Calculated properties

Q: What does DFT-r2SCAN give for Li2ZrTeO6 (R3) (remark: signs depend on the cell's orientation)?
A: The piezoelectric strain constant d11 is 0.6 pC/N, the piezoelectric strain constant d14 is -0.4 pC/N, the piezoelectric strain constant d15 is 0.5 pC/N, the piezoelectric strain constant d22 is 1.4 pC/N, the piezoelectric strain constant d31 is -3.1 pC/N and the piezoelectric strain constant d33 is 0.8 pC/N.

Q: What does r2SCAN+U and HSE06 give for NiV3O8 (P1) (remark: signs depend on the cell's orientation)?
A: The piezoelectric strain constant d31 is 1.2 pC/N, the piezoelectric strain constant d32 is -1.2 pC/N, the piezoelectric strain constant d33 is 3.8 pC/N, the piezoelectric strain constant d34 is -4.5 pC/N, the piezoelectric strain constant d35 is 0.9 pC/N and the piezoelectric strain constant d36 is 2.6 pC/N.

Q: What does r2SCAN+U and HSE06 give for ZnMn2GeO6 (R3) (remark: signs depend on the cell's orientation)?
A: The piezoelectric strain constant d11 is 1.5 pC/N, the piezoelectric strain constant d14 is -4.6 pC/N, the piezoelectric strain constant d15 is -7.7 pC/N, the piezoelectric strain constant d22 is -1.7 pC/N, the piezoelectric strain constant d31 is -1.1 pC/N and the piezoelectric strain constant d33 is -3.5 pC/N.

Task: estimate the DFT-r2SCAN result for BaSi7P10 (P1) (remark: signs depend on the cell's orientation).
Answer: piezoelectric strain constant d21 0.1 pC/N, piezoelectric strain constant d22 0.9 pC/N, piezoelectric strain constant d23 -0.6 pC/N, piezoelectric strain constant d24 0.5 pC/N, piezoelectric strain constant d25 -0.5 pC/N and piezoelectric strain constant d26 2.4 pC/N

Q: What does DFT-r2SCAN give for hemimorphite (Zn4Si2O7(OH)2·H2O) (remark: signs depend on the cell's orientation)?
A: The piezoelectric strain constant d15 is 0.0 pC/N, the piezoelectric strain constant d24 is 0.4 pC/N, the piezoelectric strain constant d31 is 2.8 pC/N, the piezoelectric strain constant d32 is 2.3 pC/N and the piezoelectric strain constant d33 is -8.1 pC/N.

Task: estimate the DFT-r2SCAN result for Ba2In2O5 (I-42m) (remark: signs depend on the cell's orientation).
Answer: piezoelectric strain constant d14 24.8 pC/N and piezoelectric strain constant d36 23.4 pC/N

Task: estimate the DFT-r2SCAN result for Bi6ZnO8(SO4)2 (C2) (remark: signs depend on the cell's orientation).
Answer: piezoelectric strain constant d34 17.6 pC/N and piezoelectric strain constant d36 11.0 pC/N

Q: What does r2SCAN+U and HSE06 give for Mn6OF11 (Cm) (remark: signs depend on the cell's orientation)?
A: The piezoelectric strain constant d11 is -0.6 pC/N, the piezoelectric strain constant d12 is 1.2 pC/N, the piezoelectric strain constant d13 is -0.7 pC/N, the piezoelectric strain constant d15 is -2.9 pC/N, the piezoelectric strain constant d24 is -2.7 pC/N and the piezoelectric strain constant d26 is 3.5 pC/N.

Task: estimate the DFT-r2SCAN result for Hf2FePdSb2 (I-42d) (remark: signs depend on the cell's orientation).
Answer: piezoelectric strain constant d14 4.5 pC/N and piezoelectric strain constant d36 8.3 pC/N

Task: estimate the DFT-r2SCAN result for MgAlON (Pca2_1) (remark: signs depend on the cell's orientation).
Answer: piezoelectric strain constant d15 4.5 pC/N, piezoelectric strain constant d24 5.7 pC/N, piezoelectric strain constant d31 3.8 pC/N, piezoelectric strain constant d32 4.1 pC/N and piezoelectric strain constant d33 -8.9 pC/N

Q: What does DFT-r2SCAN give for Hf2Pd2GaBi (I-42d) (remark: signs depend on the cell's orientation)?
A: The piezoelectric strain constant d14 is -3.7 pC/N and the piezoelectric strain constant d36 is -2.2 pC/N.